DFT results

NiSO4 (space group Cmcm) / BLYP (remark: in its own antiferromagnetic order) / magnetic moment: 0.0 μB/atom
HfSn2GeO8 (space group Pmmm) / r²SCAN / computed band gap: 2.0 eV
CoIrGe (space group #62) / r²SCAN / electrons per atom (filled shells, Co 3d): 7.8 / band centre from the Fermi level (filled shells, Co 3d): -2.13 eV / electrons per atom (filled shells, Ir 5d): 8.1 / band centre from the Fermi level (filled shells, Ir 5d): -3.34 eV / electrons per atom (filled shells, Ge 4s): 1.4 / band centre from the Fermi level (filled shells, Ge 4s): -10.23 eV
Sr₃TaO₆ (space group #14) / r²SCAN / field gradient Vzz (Ta): -9.26 ×10²¹ V/m² / field gradient's asymmetry (Ta): 0.91 / quadrupole coupling size (Ta): 710 MHz / highest NQR line (Ta): 139 MHz
BaAg₂S₂ (space group #164), S 2p photoelectron line, reference: 2H-TaS2, in space group 194 / r²SCAN / binding energy from the valence band top: 160.73 eV / binding energy shift: -0.08 eV / initial state part of the shift: -0.48 eV / screening part of the shift: 0.40 eV
Y₆WO₁₂ (space group #148), under uniaxial strain of +2% in the [0001] direction, other dimensions fixed / r²SCAN / hole mass (harmonic mean over directions): 2.248 m_e / energy relative to the unstrained cell: 4.043 meV/atom / uniaxial stress, positive in tension: 5.030 GPa
non-crystalline SiO₂-ZrO₂-ZnO (23 mol% ZrO₂ and 11 mol% ZnO, balance SiO₂) / r²SCAN+rVV10 (remark: a learned potential made the glass; this method failed its lab check; its conductivities tend to be low) / Allen-Feldman thermal conductivity at 300 K: 0.748 W/(m K) / thermal diffusivity at 300 K: 0.394 mm²/s
α-BaCaAlF₇ / r²SCAN / mean on site force constant (Ba): 98 N/m / mean on site force constant (Ca): 149 N/m / mean on site force constant (Al): 405 N/m / mean on site force constant (F): 124 N/m